With DFT (PBEsol), we obtain for Pb2FeTaO6 (lead iron tantalate) (P4/mmm) (remark: not the ground state; doubtful) a unit cell volume of 125.0 Å³, a number of formula units Z of 1 and a volume per atom of 12.50 Å³.

Calculations on tetragonal calcium titanate with DFT (PBEsol) yield a conventional cell volume (20 atoms) of 221.8 Å³.

Calculations on Cs2BaPtO4 (I-4m2) with DFT (PBEsol) yield a volume of the unit cell (16 atoms) of 314.8 Å³.

Calculations on Zr2OsCo intermetallic (R-3m) with HSE06 hybrid DFT (remark: not the ground state) yield a conventional cell volume (hexagonal axes, 12 atoms) of 207.3 Å³.

Calculations on RbYO2 (R-3m) with DFT (PBEsol) yield a cell volume V (hexagonal axes, 12 atoms) of 200.8 Å³.

With MACE-MPA-0 (machine-learned potential), we obtain for Ti4AgZn intermetallic (P4/mmm) (remark: doubtful: it relaxed to a cell whose proportions differ from the given one's by over 8%) a cell volume (6 atoms) of 100.1 Å³.

Calculations on BaCa5Mg2 intermetallic (Immm) with r2SCAN meta-GGA yield a cell volume V of 656.3 Å³, a number of atoms in the cell of 16 and a volume per atom of 41.02 Å³.

Calculations on SnHfS2Te2 (P3m1) with optPBE-vdW yield a unit cell volume (Z = 1) of 172.3 Å³ and a volume per atom of 28.71 Å³.

With PET-OMat-S+D3(BJ) (machine-learned potential), we obtain for tetradymite-type Sb2SeTe2 a volume of the conventional unit cell (hexagonal axes, 15 atoms) of 450.7 Å³.

Calculations on thallium samarium bismuth selenide (Tl3SmBi2Se6) (C2/m) with r2SCAN+rVV10 yield a unit cell volume of 709.4 Å³, a number of atoms in the cell of 24 and a volume per atom of 29.56 Å³.

Calculations on InBr3 (C2/m) with rev-vdW-DF2 yield a cell volume of 505.8 Å³, a number of formula units Z of 4 and a volume per atom of 31.61 Å³.

Calculations on MgZn2O3 (I4/mmm) with DFT (PBEsol) yield a volume of the conventional unit cell (12 atoms) of 115.2 Å³.

Calculations on CoSbO4 (Imma) with PET-MAD-S 1.6 (machine-learned potential) yield a unit cell volume (24 atoms) of 288.2 Å³ and a volume per atom of 12.01 Å³.

With PBE+D3(BJ), we obtain for hafnium zirconium titanium sulfide (HfZrTiS6) (R3) a conventional cell volume (hexagonal axes, Z = 3) of 552.7 Å³.

With optB88-vdW, we obtain for Au2ZnGa3 intermetallic (Pn-3m) a cell volume of 237.0 Å³ and a number of atoms in the cell of 12.

Calculations on SnGeCSi5 (Amm2) with DFT (PBE) yield a unit cell volume (16 atoms) of 294.6 Å³ and a volume per atom of 18.41 Å³.

With DFT (PBE), we obtain for barium tantalum indium silicide (BaTaInSi2) (Cmmm) a conventional cell volume of 470.7 Å³, a number of atoms in the cell of 20 and a volume per atom of 23.53 Å³.

Calculations on BaC6F (P63/mmc) with r2SCAN meta-GGA yield a unit cell volume of 184.8 Å³ and a number of atoms in the cell of 16.

Calculations on EuGe2-type barium disilicide with r2SCAN+SOC yield a unit cell volume of 76.65 Å³, a number of formula units Z of 1 and a volume per atom of 25.55 Å³.

With r2SCAN meta-GGA, we obtain for yttrium platinum indium antimonide (Y3Pt3InSb2) (Imm2) a volume of the conventional unit cell (18 atoms) of 434.0 Å³ and a volume per atom of 24.11 Å³.

With DFT-LDA, we obtain for MoNb2CN2 (Amm2) a unit cell volume of 125.2 Å³ and a number of formula units Z of 2.

Calculations on Ba2Cl3F (Pmc2_1) with DFT (PBEsol) yield a unit cell volume of 303.3 Å³ and a number of atoms in the cell of 12.

Calculations on MgCd5 intermetallic (P-62m) with r2SCAN+D3(BJ) yield a cell volume of 124.4 Å³ and a number of formula units Z of 1.

With r2SCAN meta-GGA, we obtain for GeN (P3m1) a volume of the conventional unit cell of 58.52 Å³, a number of formula units Z of 2 and a volume per atom of 14.63 Å³.